Calculated properties

Formula & Space group & Method & Result \\
\hline
In$_3$Pd$_4$Hf$_2$ & P-3m1 & r2SCAN & partial DOS of Hf 5d states at E$_F$ per eV and Hf atom 0.97; partial DOS of Pd 4d states at E$_F$ per eV and Pd atom 0.27; partial DOS of In 5s states at E$_F$ per eV and In atom 0.054; partial DOS of In 5p states at E$_F$ per eV and In atom 0.29 \\
Ga$_3$CuCo$_2$ & P4/mmm & r2SCAN & partial DOS of Co 3d states at E$_F$ per eV and Co atom 0.53; partial DOS of Cu 3d states at E$_F$ per eV and Cu atom 0.071; partial DOS of Ga 4s states at E$_F$ per eV and Ga atom 0.031; partial DOS of Ga 4p states at E$_F$ per eV and Ga atom 0.15 \\
AlLa$_{12}$Si$_5$ & Immm & r2SCAN & partial DOS of La 5d states at E$_F$ per eV and La atom 0.91; partial DOS of La 4f states at E$_F$ per eV and La atom 0.078; partial DOS of Al 3p states at E$_F$ per eV and Al atom 0.24; partial DOS of Si 3p states at E$_F$ per eV and Si atom 0.16 \\
Co$_3$Sr$_3$N$_5$ & P-1 & r2SCAN & partial DOS of Sr 4d states at E$_F$ per eV and Sr atom 0.056; partial DOS of Co 3d states at E$_F$ per eV and Co atom 0.66; partial DOS of N 2p states at E$_F$ per eV and N atom 0.18 \\
Ni$_{13}$La$_3$B$_2$ & P6/mmm & r2SCAN & partial DOS of La 5d states at E$_F$ per eV and La atom 0.27; partial DOS of La 4f states at E$_F$ per eV and La atom 0.035; partial DOS of Ni 3d states at E$_F$ per eV and Ni atom 0.45; partial DOS of B 2p states at E$_F$ per eV and B atom 0.18 \\
Nb6GaSb & Pm-3 & r2SCAN & partial DOS of Nb 4d states at E$_F$ per eV and Nb atom 1.35; partial DOS of Ga 4s states at E$_F$ per eV and Ga atom 0.034; partial DOS of Ga 4p states at E$_F$ per eV and Ga atom 0.46; partial DOS of Sb 5s states at E$_F$ per eV and Sb atom 0.029; partial DOS of Sb 5p states at E$_F$ per eV and Sb atom 0.20 \\
perovskite-type Rh$_3$LaB & - & r2SCAN & partial DOS of La 5d states at E$_F$ per eV and La atom 0.098; partial DOS of La 4f states at E$_F$ per eV and La atom 0.008; partial DOS of Rh 4d states at E$_F$ per eV and Rh atom 0.85; partial DOS of B 2p states at E$_F$ per eV and B atom 0.040 \\
Mn$_6$ZrGe$_6$ & P6/mmm & r2SCAN & partial DOS of Zr 4d states at E$_F$ per eV and Zr atom 0.46; partial DOS of Mn 3d states at E$_F$ per eV and Mn atom 0.35; partial DOS of Ge 4s states at E$_F$ per eV and Ge atom 0.018; partial DOS of Ge 4p states at E$_F$ per eV and Ge atom 0.12 \\
MgY$_2$C & P6$_3$/mmc & r2SCAN & partial DOS of Y 4d states at E$_F$ per eV and Y atom 0.51; partial DOS of C 2p states at E$_F$ per eV and C atom 0.11 \\
ZnTi$_5$Sb$_3$ & P6$_3$/mcm & r2SCAN & partial DOS of Ti 3d states at E$_F$ per eV and Ti atom 0.72; partial DOS of Zn 3d states at E$_F$ per eV and Zn atom 0.015; partial DOS of Sb 5s states at E$_F$ per eV and Sb atom 0.006; partial DOS of Sb 5p states at E$_F$ per eV and Sb atom 0.056 \\
CaY5 & Cm & r2SCAN & partial DOS of Ca 3d states at E$_F$ per eV and Ca atom 0.37; partial DOS of Y 4d states at E$_F$ per eV and Y atom 0.82 \\
SrMg2Cu4 & I4/mcm & r2SCAN & partial DOS of Sr 4d states at E$_F$ per eV and Sr atom 0.76; partial DOS of Cu 3d states at E$_F$ per eV and Cu atom 0.077 \\
U$_2$N$_2$Se & P-3m1 & r2SCAN & partial DOS of U 6d states at E$_F$ per eV and U atom 0.13; partial DOS of U 5f states at E$_F$ per eV and U atom 1.72; partial DOS of N 2p states at E$_F$ per eV and N atom 0.032; partial DOS of Se 4p states at E$_F$ per eV and Se atom 0.082 \\
ZnRhNi$_6$ & Fmmm & r2SCAN & partial DOS of Ni 3d states at E$_F$ per eV and Ni atom 0.87; partial DOS of Rh 4d states at E$_F$ per eV and Rh atom 0.70; partial DOS of Zn 3d states at E$_F$ per eV and Zn atom 0.017 \\
Mo$_3$VNb$_4$ & Pmmm & r2SCAN & partial DOS of Nb 4d states at E$_F$ per eV and Nb atom 0.58; partial DOS of V 3d states at E$_F$ per eV and V atom 1.19; partial DOS of Mo 4d states at E$_F$ per eV and Mo atom 0.59 \\
Zn$_2$NiCo & P4/mmm & r2SCAN & partial DOS of Co 3d states at E$_F$ per eV and Co atom 0.67; partial DOS of Ni 3d states at E$_F$ per eV and Ni atom 0.41; partial DOS of Zn 3d states at E$_F$ per eV and Zn atom 0.015 \\
Mg4Zn3 & R-3 & r2SCAN & partial DOS of Zn 3d states at E$_F$ per eV and Zn atom 0.004 \\
Zn$_4$ZrMg$_3$ & P4/mmm & r2SCAN & partial DOS of Zr 4d states at E$_F$ per eV and Zr atom 0.86; partial DOS of Zn 3d states at E$_F$ per eV and Zn atom 0.008 \\
Ti2MnCu & Fm-3m & r2SCAN & partial DOS of Ti 3d states at E$_F$ per eV and Ti atom 0.98; partial DOS of Mn 3d states at E$_F$ per eV and Mn atom 0.59; partial DOS of Cu 3d states at E$_F$ per eV and Cu atom 0.26 \\
SnSc$_6$S$_4$ & Cmcm & r2SCAN & partial DOS of Sc 3d states at E$_F$ per eV and Sc atom 0.82; partial DOS of Sn 5s states at E$_F$ per eV and Sn atom 0.013; partial DOS of Sn 5p states at E$_F$ per eV and Sn atom 0.30; partial DOS of S 3p states at E$_F$ per eV and S atom 0.043 \\
Ga$_3$Ge & Fm-3m & r2SCAN & partial DOS of Ga 4s states at E$_F$ per eV and Ga atom 0.12; partial DOS of Ga 4p states at E$_F$ per eV and Ga atom 0.30; partial DOS of Ge 4s states at E$_F$ per eV and Ge atom 0.080; partial DOS of Ge 4p states at E$_F$ per eV and Ge atom 0.36 \\
Al$_6$Cu$_5$Mn & Immm & r2SCAN & partial DOS of Mn 3d states at E$_F$ per eV and Mn atom 0.70; partial DOS of Cu 3d states at E$_F$ per eV and Cu atom 0.047; partial DOS of Al 3p states at E$_F$ per eV and Al atom 0.16 \\
TiInCuSe$_3$ & P2$_1$/m & r2SCAN & partial DOS of Cu 3d states at E$_F$ per eV and Cu atom 0.005; partial DOS of In 5s states at E$_F$ per eV and In atom 0.011; partial DOS of In 5p states at E$_F$ per eV and In atom 0.006; partial DOS of Ti 3d states at E$_F$ per eV and Ti atom 0.17; partial DOS of Se 4p states at E$_F$ per eV and Se atom 0.014 \\
Au$_{14}$MgGe & Amm2 & r2SCAN & partial DOS of Au 5d states at E$_F$ per eV and Au atom 0.10; partial DOS of Ge 4s states at E$_F$ per eV and Ge atom 0.11; partial DOS of Ge 4p states at E$_F$ per eV and Ge atom 0.59 \\
BiInCa$_2$Sb & P2$_1$/m & r2SCAN+rVV10 & partial DOS of Sb 5p states at E$_F$ per eV and Sb atom 0.040 \\
Mg5Ag4Sn & P4/mmm & r2SCAN & partial DOS of Ag 4d states at E$_F$ per eV and Ag atom 0.024; partial DOS of Sn 5s states at E$_F$ per eV and Sn atom 0.072; partial DOS of Sn 5p states at E$_F$ per eV and Sn atom 0.37 \\
Sn$_3$Ni$_2$ & P6$_3$/mmc & r2SCAN & partial DOS of Ni 3d states at E$_F$ per eV and Ni atom 0.33; partial DOS of Sn 5s states at E$_F$ per eV and Sn atom 0.043; partial DOS of Sn 5p states at E$_F$ per eV and Sn atom 0.22 \\
Sc2MgTi & P4/mmm & r2SCAN & partial DOS of Sc 3d states at E$_F$ per eV and Sc atom 0.39; partial DOS of Ti 3d states at E$_F$ per eV and Ti atom 0.24 \\
Ga$_3$PtSr$_2$ & Pmm2 & r2SCAN & partial DOS of Sr 4d states at E$_F$ per eV and Sr atom 0.38; partial DOS of Pt 5d states at E$_F$ per eV and Pt atom 0.27; partial DOS of Ga 4s states at E$_F$ per eV and Ga atom 0.040; partial DOS of Ga 4p states at E$_F$ per eV and Ga atom 0.62 \\
GdCu4Tl & F-43m & r2SCAN & partial DOS of Gd 5d states at E$_F$ per eV and Gd atom 0.018; partial DOS of Gd 4f states at E$_F$ per eV and Gd atom 0.001; partial DOS of Cu 3d states at E$_F$ per eV and Cu atom 0.003; partial DOS of Tl 6s states at E$_F$ per eV and Tl atom 0.00; partial DOS of Tl 6p states at E$_F$ per eV and Tl atom 0.024 \\
La6C2NF3 & C2/m & r2SCAN & partial DOS of La 5d states at E$_F$ per eV and La atom 0.59; partial DOS of La 4f states at E$_F$ per eV and La atom 0.083; partial DOS of C 2p states at E$_F$ per eV and C atom 0.056; partial DOS of N 2p states at E$_F$ per eV and N atom 0.025; partial DOS of F 2p states at E$_F$ per eV and F atom 0.025 \\
CuNi2Co3S8 & R3m & r2SCAN & partial DOS of Cu 3d states at E$_F$ per eV and Cu atom 0.28; partial DOS of Ni 3d states at E$_F$ per eV and Ni atom 0.79; partial DOS of Co 3d states at E$_F$ per eV and Co atom 0.53; partial DOS of S 3p states at E$_F$ per eV and S atom 0.39 \\